Calculations on TaFeNi2 (#123) with r²SCAN yield a reflectivity at 450 nm of 57 %, a reflectivity at 550 nm of 62 %, a reflectivity at 633 nm of 57 % and a reflectivity at 650 nm of 56 %.